Computed values

Calculations on Rh2Sr2GeSi in #99 (biaxially strained by -1% in the (001) plane) with MS2 yield an average DOS within approximately ±0.2 eV of the Fermi level of 0.510 states/eV per atom.

Calculations on Zn3Ni2Yb in #191 with r²SCAN yield an EFG Vzz (Ni) of 2.74 ×10²¹ V/m², an asymmetry parameter of the electric field gradient at Ni of 0.00, a magnitude of CQ(Ni) of 10.7 MHz, a highest nuclear quadrupole resonance frequency of nickel of 5.37 MHz, an EFG Vzz (Zn) of 6.49 ×10²¹ V/m² and an asymmetry parameter of the electric field gradient at Zn of 0.55.